Computed values

LaTi₃O₇ in P2₁/m, #11 / r2SCAN+U and HSE06 / highest polar longitudinal optical phonon frequency 836 cm⁻¹
CaBiCuSe3 in P21/m / r2SCAN and r2SCAN+rVV10 / highest polar longitudinal optical phonon frequency 214 cm⁻¹
Sn₂SeS₃ in Cm, #8 / r2SCAN and r2SCAN+rVV10 / highest polar longitudinal optical phonon frequency 343 cm⁻¹
V2P4S13 in P-1 / r2SCAN+rVV10 and HSE06 / highest polar longitudinal optical phonon frequency 646 cm⁻¹
Ba₃SbP in P2₁/c, #14 / r2SCAN and r2SCAN+rVV10 / highest polar longitudinal optical phonon frequency 244 cm⁻¹
CuTaF₆ in R3̄, #148 / r2SCAN meta-GGA / highest polar longitudinal optical phonon frequency 618 cm⁻¹
Bi2AlSe2BrCl4 in P-1 / r2SCAN and r2SCAN+rVV10 / highest polar longitudinal optical phonon frequency 541 cm⁻¹
LaVF5 in C2/c / r2SCAN+U and HSE06 / highest polar longitudinal optical phonon frequency 591 cm⁻¹
calcium nitride hydride in Fd3̄m, #227 / r2SCAN meta-GGA / highest polar longitudinal optical phonon frequency 839 cm⁻¹
Ba₂ZrMoO₆ in I4/mmm, #139 / r2SCAN+U and HSE06 / highest polar longitudinal optical phonon frequency 714 cm⁻¹
C12H12F4O8Zn in P-1 / r2SCAN and r2SCAN+rVV10 / highest polar longitudinal optical phonon frequency 3194 cm⁻¹
BaMnSnF₆ in P3, #143 / r2SCAN+U and HSE06 / highest polar longitudinal optical phonon frequency 443 cm⁻¹